According to r²SCAN, Y4Zr3O12 (P-1, #2) has a volume of the conventional unit cell of 251.9 Å³ and a number of atoms in the cell of 19.
At the r²SCAN level, Ta2CoIrSn2 (Pm, #6) shows a volume of the conventional unit cell of 446.4 Å³ and a number of atoms in the cell of 24.
At the PBE level, PbPtF6 (R-3, #148) shows a volume of the conventional unit cell (hexagonal axes) of 341.3 Å³ and a number of atoms in the cell of 24.
At the PBE0 level, Rh2FeSn (I4/mmm, #139) shows a volume of the conventional unit cell (Z = 2) of 119.2 Å³ and a volume per atom of 14.90 Å³.
At the r²SCAN level, Cu3Au2Zn3 (Pmmm, #47) shows a volume of the conventional unit cell (Z = 1) of 110.6 Å³.
At the mBEEF level, SnS (Pm-3m, #221) shows a volume of the conventional unit cell of 43.87 Å³ and a number of atoms in the cell of 2.
At the r2SCAN+D3(BJ)+SOC level, V2MoAu (P4/mmm, #123) shows a volume of the conventional unit cell of 58.20 Å³, a number of formula units Z of 1 and a volume per atom of 14.55 Å³.
According to PBEsol, InSc2Al2N5 (Imm2, #44) has a volume of the conventional unit cell of 256.4 Å³ and a number of formula units Z of 2.
At the GFN1-xTB (tight binding) level, AlB4N5 (R3m, #160) shows a volume of the conventional unit cell (hexagonal axes) of 208.0 Å³ and a number of formula units Z of 3.
According to LDA, InGa2PAs2 (P3m1, #156) has a volume of the conventional unit cell of 140.2 Å³, a number of formula units Z of 1 and a volume per atom of 23.36 Å³.
At the PBEsol+D3(BJ) level, Cs2AlBr5 (P4/mmm, #123) shows a volume of the conventional unit cell (8 atoms) of 276.1 Å³.
According to r2SCAN+rVV10, WCr2PtC (P4/mmm, #123) has a volume of the conventional unit cell of 62.84 Å³ and a number of formula units Z of 1.
At the PBEsol level, Mn3C (Pnma) shows a volume of the conventional unit cell of 141.5 Å³, a number of atoms in the cell of 16 and a volume per atom of 8.844 Å³.
At the r2SCAN+rVV10 level, C16H14Cl2N2O2 (P-1, #2) shows a volume of the conventional unit cell (36 atoms) of 345.6 Å³.
According to r²SCAN, Sn2Pb2SSe2Te (Pmm2, #25) has a volume of the conventional unit cell (8 atoms) of 240.0 Å³.
According to r2SCAN+rVV10, CaPb4Te5 (R-3m, #166) has a volume of the conventional unit cell (hexagonal axes, 30 atoms) of 1020 Å³.
At the r²SCAN level, MnFe3 (Fm-3m, #225) shows a volume of the conventional unit cell (Z = 4) of 200.5 Å³.
At the LDA level, Lu3PtAu2 (P4/mmm) shows a volume of the conventional unit cell (Z = 1) of 118.7 Å³.
According to PET-MAD-S 1.6+D3(BJ) (machine-learned potential), CaO has a volume of the conventional unit cell of 109.0 Å³ and a number of formula units Z of 4.
At the r²SCAN level, Ga2Ge2O7 (C2/c, #15) shows a volume of the conventional unit cell (Z = 4) of 529.3 Å³.
According to optB86b-vdW, rutile-type RuO2 has a volume of the conventional unit cell of 62.82 Å³ and a number of atoms in the cell of 6.
At the HSE06 level, Y4Pt4Ga (C2/m, #12) shows a volume of the conventional unit cell (Z = 2) of 391.0 Å³ and a volume per atom of 21.72 Å³.
At the SevenNet-0 (machine-learned potential) level, B11 TiAg (P4/nmm) shows a volume of the conventional unit cell (4 atoms) of 70.13 Å³.
According to PBEsol, CdHg3Te2Se2 (C2, #5) has a volume of the conventional unit cell of 502.6 Å³ and a number of atoms in the cell of 16.
According to HSE06, Ba2PtCu (R3m, #160) has a volume of the conventional unit cell (hexagonal axes) of 454.2 Å³ and a number of formula units Z of 3.
According to PBE, BaTa2O6 (Imma, #74) has a volume of the conventional unit cell (36 atoms) of 603.0 Å³ and a volume per atom of 16.75 Å³.
At the PET-OMat-S (machine-learned potential) level, GaAl2P3 (I-4m2, #119) shows a volume of the conventional unit cell of 250.6 Å³ and a number of atoms in the cell of 12.
According to r2SCAN+D4, HfSeS (P3m1) has a volume of the conventional unit cell of 72.72 Å³, a number of formula units Z of 1 and a volume per atom of 24.24 Å³.
At the r²SCAN level, Cu2GaAlSe4 (I-4, #82) shows a volume of the conventional unit cell of 346.9 Å³, a number of atoms in the cell of 16 and a volume per atom of 21.68 Å³.
At the MACE-MPA-0 (machine-learned potential) level, TiCoNi2Al2 (Amm2) shows a volume of the conventional unit cell of 150.7 Å³ and a number of atoms in the cell of 12.
At the r2SCAN+U level, Na2CuFeO4 (P2/m) shows a volume of the conventional unit cell of 82.72 Å³ and a number of formula units Z of 1.
According to BEEF-vdW, MgSc2SiO6 (R-3) has a volume of the conventional unit cell (hexagonal axes) of 305.8 Å³ and a number of formula units Z of 3.